Computed values

Task: estimate the r2SCAN+U result for EuCrGeO5 (#55).
Answer: net magnetic moment 0.00 μB/formula unit

Task: estimate the r2SCAN+U result for SrFe2AmO6 (#31).
Answer: net magnetic moment 5.0 μB/formula unit

Q: What does r2SCAN+U give for Ni16MnSi7O32 (#111) (remark: the magnetic order is undecided)?
A: The net magnetic moment is 3.00 μB/formula unit.

Task: estimate the revPBE result for NiAs-type MnSb (P63/mmc) (remark: not the ground state).
Answer: net magnetic moment 0.00 μB/formula unit

Task: estimate the r2SCAN+rVV10 result for defect chalcopyrite zinc gallium telluride (#82).
Answer: net magnetic moment 0.00 μB/formula unit

Task: estimate the vdW-DF3-opt2 result for AcBiBr (#63).
Answer: net magnetic moment 0.00 μB/formula unit

Q: What does TM give for TiNiSi-type MnCoSi?
A: The net magnetic moment is 3.73 μB/formula unit.

Task: estimate the DFT (r2SCAN) result for CsLiBr2 (#129).
Answer: net magnetic moment 0.00 μB/formula unit

Task: estimate the hybrid DFT (HSE06) result for Mn4Rh4Ir3RuSi4 (P-43m) (remark: another spin order may be lower).
Answer: net magnetic moment 19.23 μB/formula unit

Task: estimate the r2SCAN+rVV10 result for RbKPuCl6 (#163).
Answer: net magnetic moment 4.00 μB/formula unit

Task: estimate the DFT (r2SCAN) result for DyUO4 (#227) (remark: 4f moments left out).
Answer: net magnetic moment 1.00 μB/formula unit

Q: What does DFT (r2SCAN) give for MgNiPt2 (#139)?
A: The net magnetic moment is 1.4 μB/formula unit.

Task: estimate the DFT (r2SCAN) result for CoPt4Ni4 (#139) (remark: another spin order may be lower).
Answer: net magnetic moment 6.85 μB/formula unit

Q: What does DFT (LDA) give for RuFe (#221) (remark: other calculations of this phase find no net moment)?
A: The net magnetic moment is 2.59 μB/formula unit.

Task: estimate the r2SCAN+rVV10 result for Sc2Zr4O2Se9 (#12).
Answer: net magnetic moment 0.00 μB/formula unit

Q: What does rev-vdW-DF2 give for TiMn2Se6 (#164)?
A: The net magnetic moment is 5.51 μB/formula unit.

Q: What does DFT (r2SCAN) give for LiPtH (R-3m)?
A: The net magnetic moment is 0.00 μB/formula unit.

Q: What does r2SCAN+U give for VPO4·2H2O (P21/c)?
A: The net magnetic moment is 2.00 μB/formula unit.

Q: What does DFT (r2SCAN) give for Ra4Nb6O13 (I4mm) (remark: the magnetic order is undecided)?
A: The net magnetic moment is 0.89 μB/formula unit.

Task: estimate the DFT (r2SCAN) result for BaPt2Pb2 (P21/m).
Answer: net magnetic moment 0.00 μB/formula unit

Q: What does PBE+D3(BJ) give for VSeS (P-6m2) (remark: another spin order may be lower)?
A: The net magnetic moment is 0.81 μB/formula unit.

Q: What does DFT (r2SCAN) give for Pd4Cd3Al (#123)?
A: The net magnetic moment is 0.00 μB/formula unit.

Task: estimate the DFT (r2SCAN) result for CaNbB4 (#55).
Answer: net magnetic moment 0.00 μB/formula unit

Task: estimate the r2SCAN+U result for Mn2TaSe6 (#12) (remark: the magnetic order is undecided).
Answer: net magnetic moment 7.00 μB/formula unit